Computed values

| compound | symmetry | case | theory | remark | result |
|---|---|---|---|---|---|
| PdBiBa2O6 | No. 12 | - | DFT-r2SCAN | - | principal EFG component V_zz at the Ba site -10.5 ×10²¹ V/m²; (V_xx − V_yy)/V_zz at the Ba site 0.98; magnitude of the Ba quadrupole coupling constant 59.7 MHz; highest Ba NQR frequency 34.3 MHz; principal EFG component V_zz at the Bi site -40.4 ×10²¹ V/m²; (V_xx − V_yy)/V_zz at the Bi site 0.01 |
| InNi6Sc13 | No. 166 | - | DFT-r2SCAN | - | ε″ (interband, 3 eV) 13; ε″ (interband, 5 eV) 5.6 |
| RuMoHf2 | No. 123 | (110) surface, 6.8 Å thick film | DFT-r2SCAN | - | E_surf 2.52 J m⁻² |
| LaTe2 | Pma2 | - | HSE06 with spin–orbit coupling | - | intrinsic a-axis conductivity per unit relaxation time (σ_a/τ) at T = 300 K 18 ×10¹⁸ per Ω m s; intrinsic a-axis conductivity per unit relaxation time (σ_a/τ) at T = 600 K 38 ×10¹⁸ per Ω m s; intrinsic a-axis conductivity per unit relaxation time (σ_a/τ) at T = 900 K 60 ×10¹⁸ per Ω m s; intrinsic b-axis conductivity per unit relaxation time (σ_b/τ) at T = 300 K 10 ×10¹⁸ per Ω m s; intrinsic b-axis conductivity per unit relaxation time (σ_b/τ) at T = 600 K 22 ×10¹⁸ per Ω m s; intrinsic b-axis conductivity per unit relaxation time (σ_b/τ) at T = 900 K 39 ×10¹⁸ per Ω m s |
| Ga2SrAs2 | No. 10 | (101) surface, Sr-terminated, with Ga beneath, from the bulk band edges | DFT-r2SCAN | - | valence band maximum below the vacuum level 2.89 eV |
| ZnCd2HgSe4 | No. 111 | temperature: 300 | r2SCAN+rVV10 | - | max. principal κ_L (300 K, BTE, r2SCAN) 1.39 W/(m K); direction-averaged phonon thermal conductivity of the isotopically pure crystal at 300 K from the Boltzmann transport equation with r2SCAN 1.29 W/(m K); phonon MFP at 50% of cumulative κ_L at 300 K from the Boltzmann transport equation with r2SCAN 9.5 nm; lattice thermal conductivity along the a axis at 300 K from the Boltzmann transport equation with r2SCAN 1.23 W/(m K); lattice thermal conductivity along the b axis at 300 K (BTE, r2SCAN) 1.23 W/(m K) |
| CuMgSi | No. 44 | - | DFT-r2SCAN | - | L* value 79; CIELAB a* -5; CIE 1976 b* coordinate -4; chroma C* 6 |
| PbLa2Te4 | I-42d | - | AMSET without the carriers' screening of phonons (r2SCAN's bands fitted to HSE06's, with spin-orbit coupling) | - | relative contribution of polar optical phonons to electron scattering in the pure crystal at 300 K 99 %; best-to-worst-axis S²σ ratio at 300 K from AMSET, at the electron concentration that maximizes the best-axis S²σ 4.1; peak n-type thermoelectric power factor S²σ at 300 K along the most favorable axis, from AMSET 7.7 μW/(cm K²); electrical conductivity at an electron concentration of 10¹⁹ cm⁻³ and 300 K (AMSET) 42 S/cm; μ_n from AMSET at 300 K and 10¹⁹ electrons/cm³ 26 cm²/(V s) |
| Sc8As3Se4 | C2/m | - | DFT-r2SCAN | - | elastic constant C11 192 GPa; elastic constant C12 30.4 GPa; elastic constant C13 30.2 GPa; elastic constant C22 189 GPa; elastic constant C23 30.6 GPa; elastic constant C33 189 GPa |
| Be3N2 | P63/mmc | +1.5% biaxial strain in the (0001) plane | rSCAN | - | harmonic average of the effective mass of holes over crystal directions 0.785 m0; strain energy 5.258 meV atom⁻¹; mean biaxial stress (tension positive) 8.445 GPa |
| AlInZn3Se3S3 | No. 1 | - | r2SCAN+D4 | - | conduction-band effective mass 0.21 m0 |
| RbTmHgTe3 | Cmcm | - | r2SCAN+rVV10 | - | energy separation ΔE to the next valence band 0.11 eV |
| SnAl5Sr3Ba2 | No. 187 | - | DFT-r2SCAN | - | mean atoms-in-molecules (AIM) charge on Ba 1.09 e; mean atoms-in-molecules (AIM) charge on Sr 1.26 e; mean atoms-in-molecules (AIM) charge on Al -0.74 e; mean atoms-in-molecules (AIM) charge on Sn -2.27 e |
| MoW3Se8 | No. 187 | Se monovacancy, 2h position, fractional coordinates 1/3, 2/3, 0.44, in the growth environment where the defect forms most easily | r2SCAN+rVV10 with HSE06 band edges | - | defect formation energy of the 0 charge state for E_F at the valence band edge 2.16 eV; defect formation energy of the -1 charge state for E_F at the valence band edge 3.04 eV; defect formation energy of the -2 charge state for E_F at the valence band edge 4.61 eV |
| PdEuTeO6 | No. 149 | - | DFT-r2SCAN | - | Te–O nearest-neighbor distance 1.94 Å; Pd–O nearest-neighbor distance 2.05 Å; Eu–O nearest-neighbor distance 2.41 Å |
| Pt3Cd | P4/mmm | on the lattice of Pt3Au | DFT-r2SCAN | - | ⟨d_NN⟩ 2.794 Å; ⟨d⟩ from the Cd site to its 12 NNs 2.839 Å |
| olivine-type Mg2SiS4 | - | mobile electrons | HSE06 with spin–orbit coupling | - | thermoelectric power at 300 K and a carrier density of 1e+18 cm⁻³ -408 uV/K; thermoelectric power at 300 K and a carrier density of 1e+19 cm⁻³ -216 uV/K; thermoelectric power at 300 K and a carrier density of 1e+20 cm⁻³ -72 uV/K; thermoelectric power at 300 K and a carrier density of 1e+21 cm⁻³ -34 uV/K |
| GaW5Ta6 | No. 71 | - | DFT-r2SCAN | metallic, and in good metals electrons carry most of the heat | bulk modulus divided by modulus of rigidity 2.55; longitudinal wave velocity 4.64 km/s; S-wave velocity V_S 2.36 km/s; mean sound speed 2.64 km/s; Debye temperature (Θ_D) 307 K; minimum phonon thermal conductivity 0.79 W/(m K) |
| InSn3I8 | R-3m | - | r2SCAN+rVV10 | - | formation energy -0.51 eV per atom |
| TiCoI6 | No. 12 | - | r2SCAN+U+rVV10 | - | electron density-of-states effective mass 11 m0; N_c at 300 K 8.9e+20 cm^-3; energy offset of the next same-spin conduction band 0.00 eV; hole eff. mass 1.2 m0; valence-band density-of-states effective mass 1.8 m0; valence-band effective DOS at 300 K 6.1e+19 cm^-3 |
| Rb2HgGeO4 | I-4 | - | DFT-r2SCAN | - | ΔE_hull 24 meV atom⁻¹; atomisation energy per atom 3.65 eV per atom; crystal density 5.85 g/cm3; formation energy with SOC -1.498 eV per atom |
| Al3ZnPt4Sr2 | No. 115 | - | DFT-r2SCAN | - | Fermi-level density of states g(E_F) in the presence of SOC 0.43 per eV per atom |
| CaIrZnGa | Amm2 | - | DFT-r2SCAN | - | unscreened plasma frequency 3.80 eV; root mean square (RMS) electron velocity on the Fermi surface 5.45 ×10⁵ m/s; electrical resistivity times electron MFP 20.7 ×10⁻¹⁶ Ω m²; plasma frequency along the direction where it is lowest 1.81 eV; largest intraband plasma frequency 4.64 eV; ρ_0λ along the best axis 13.4 ×10⁻¹⁶ Ω m² |
| Mg2SeS | No. 156 | Mg self-interstitial, optimal growth conditions for forming the defect | r2SCAN with HSE06 band edges | further charges may be stable | defect formation energy of the +2 charge state for E_F at the valence band edge -3.58 eV |
| cubic K2PtCl6(111) on top of tetragonal BaCu2O2(100) | - | - | r2SCAN+rVV10 with HSE06 band edges | - | ΔE_v (K2PtCl6 relative to BaCu2O2) -1.62 eV; ΔE_c (K2PtCl6 relative to BaCu2O2) -1.28 eV |
| AlPd3 | No. 127 | Al-site Ga, 1 out of 8 | DFT-r2SCAN | - | a-axis lattice constant 5.367 Å; cell length c 4.055 Å; doped-site bond distance d_avg, averaged over the 8 nearest neighbours 2.606 Å; change in average atomic volume 0.186 % |
| Au9Mg3Y2 | No. 21 | - | DFT-r2SCAN | - | mean Bader basin volume V_Bader of Y 15.3 Å^3; mean Bader basin volume V_Bader of Mg 5.7 Å^3; mean Bader basin volume V_Bader of Au 24.4 Å^3 |
| GaCoRh2 | No. 225 | - | DFT-r2SCAN | - | magnetization 0.66 T |
| BiYRb2Se4 | No. 10 | - | r2SCAN+rVV10 | - | ΔE_hull 0.0 meV atom⁻¹; atomisation energy per atom 3.90 eV per atom; crystal density 5.27 g/cm3; formation energy with SOC -1.440 eV per atom |
| Cd2Mg2Te3Se | No. 5 | Mg-site Al, optimal growth conditions for forming the defect | r2SCAN+rVV10 with HSE06 band edges | - | formation energy for E_F in the middle of the band gap -0.14 eV |
| BeAgTlF4 | No. 11 | - | DFT-r2SCAN | - | ΔE_hull 0.0 meV atom⁻¹; atomisation energy per atom 4.17 eV per atom; crystal density 6.57 g/cm3; formation energy with SOC -2.389 eV per atom |
| corundum-type Mg4Ta2O9 | P-3c1 | - | DFT-r2SCAN | - | frequency of the most intense Raman mode 818 cm⁻¹; area percentage of the strongest Raman peak 44; differential Raman cross section per unit volume of the strongest line 120 ×10⁻⁹ per cm per sr; summed Raman efficiency ΣS_i (all peaks) 270 ×10⁻⁹ per cm per sr; mean optical dielectric constant 3.59 |